First-principles data

r2SCAN meta-GGA gives orthorhombic N12Rb2Zn (Pca2_1, orthorhombic) a unit-cell volume of 996.6 Å³ and a number of atoms in the cell of 60.
r2SCAN+U predicts that triclinic Fe5O16P4 (P-1, triclinic) has a unit-cell volume of 304.8 Å³ and a number of formula units Z of 1.
PET-OMat-S (machine-learned potential) gives monoclinic BiGe4Sb3Se10 (Pm, monoclinic) a unit-cell volume of 496.6 Å³, a number of formula units Z of 1 and a volume per atom of 27.59 Å³.
DFT (PBE) predicts that orthorhombic Co2P has a unit-cell volume of 127.4 Å³ and a number of atoms in the cell of 12.
EAM (force field) gives Ag2Au6Al (Immm) a unit-cell volume of 302.9 Å³ and a number of formula units Z of 2.
SOGGA11 gives hexagonal HgNiSn2U2 (P-6m2, hexagonal) (remark: doubtful) a unit-cell volume (Z = 1) of 128.1 Å³.
SevenNet-0+D3(BJ) (machine-learned potential) gives trigonal La2Na2SSe3 (P3m1, trigonal) a unit-cell volume of 218.8 Å³ and a number of formula units Z of 1.
DFT-LDA gives orthorhombic CGe3Si4 (Amm2, orthorhombic) a unit-cell volume (Z = 2) of 290.6 Å³ and a volume per atom of 18.17 Å³.
r2SCAN meta-GGA gives hexagonal InN2STi4 (P-6m2, hexagonal) a unit-cell volume (8 atoms) of 106.0 Å³.
DFT (PBE) predicts that cubic AlPt2Sc (Fm-3m, cubic) has a unit-cell volume of 261.3 Å³ and a number of formula units Z of 4.
r2SCAN+U gives rhombohedral CoF6Tc (R-3, rhombohedral) a unit-cell volume (hexagonal axes, 24 atoms) of 313.9 Å³.
MACE-MPA-0 (machine-learned potential) gives hexagonal C2MoSi (P6_3mc, hexagonal) a unit-cell volume of 93.10 Å³, a number of formula units Z of 2 and a volume per atom of 11.64 Å³.
r2SCAN meta-GGA gives monoclinic H3KO8Se2 (P2_1/c, monoclinic) a unit-cell volume of 765.5 Å³ and a number of formula units Z of 4.
WC predicts that Pb2CGe (R3m) has a unit-cell volume (hexagonal axes) of 307.0 Å³ and a number of atoms in the cell of 12.
r2SCAN+rVV10 gives TaMo4S10 (P1) a unit-cell volume (15 atoms) of 271.4 Å³.
DFT (PBEsol) predicts that Ag8AlGa3 (Cm) has a unit-cell volume of 391.4 Å³, a number of formula units Z of 2 and a volume per atom of 16.31 Å³.
PET-OMat-S (machine-learned potential) gives TaCoSb (F-43m) a unit-cell volume of 212.9 Å³ and a number of atoms in the cell of 12.
r2SCAN meta-GGA predicts that Co4Mn3Fe (Im-3m) has a unit-cell volume (Z = 2) of 183.4 Å³.
r2SCAN+rVV10 predicts that monoclinic AsCs2Te3 (P2_1/c, monoclinic) has a unit-cell volume of 1010 Å³ and a number of atoms in the cell of 24.
DFT (PBEsol) gives rhombohedral Be4HgSe2Te3 (R3m, rhombohedral) a unit-cell volume (hexagonal axes, Z = 3) of 665.9 Å³ and a volume per atom of 22.20 Å³.
r2SCAN meta-GGA gives PdBe2 (I4/mmm) a unit-cell volume of 68.28 Å³ and a number of formula units Z of 2.
r2SCAN meta-GGA gives orthorhombic NiPtS2 (Pmmm, orthorhombic) a unit-cell volume of 68.44 Å³ and a number of atoms in the cell of 4.
r2SCAN meta-GGA gives orthorhombic S5SiSr2Zn (Pbca, orthorhombic) a unit-cell volume of 1662 Å³ and a number of formula units Z of 8.
r2SCAN meta-GGA predicts that Hf4ZnGa (P4/mcc) has a unit-cell volume of 233.6 Å³ and a number of atoms in the cell of 12.
DFT (PBEsol) gives orthorhombic AlLa2Sn (Amm2, orthorhombic) a unit-cell volume (8 atoms) of 237.7 Å³ and a volume per atom of 29.72 Å³.
MACE-MPA-0 (machine-learned potential) predicts that rhombohedral Co2Fe2MnNiPdPt (R3m, rhombohedral) has a unit-cell volume (hexagonal axes) of 310.5 Å³, a number of atoms in the cell of 24 and a volume per atom of 12.94 Å³.
MACE-MPA-0 (machine-learned potential) gives cubic GeOSc3 (Pm-3m, cubic) a unit-cell volume of 85.48 Å³, a number of formula units Z of 1 and a volume per atom of 17.10 Å³.
r2SCAN meta-GGA gives tetragonal Ge2NiPtTi2 (P-4m2, tetragonal) a unit-cell volume (Z = 1) of 97.16 Å³ and a volume per atom of 16.19 Å³.
r2SCAN+U+rVV10 gives trigonal O6SnTi2 (P-31m, trigonal) a unit-cell volume (9 atoms) of 96.39 Å³.
optB88-vdW predicts that HfSi3O8 (C2) has a unit-cell volume of 374.8 Å³, a number of formula units Z of 2 and a volume per atom of 15.62 Å³.
DFT (PBEsol) gives FrK2Ag3Sb2 (R-3m) a unit-cell volume (hexagonal axes) of 763.2 Å³ and a number of atoms in the cell of 24.
DFT (PBEsol) gives rock-salt InAs (Fm-3m) a unit-cell volume of 180.9 Å³ and a number of formula units Z of 4.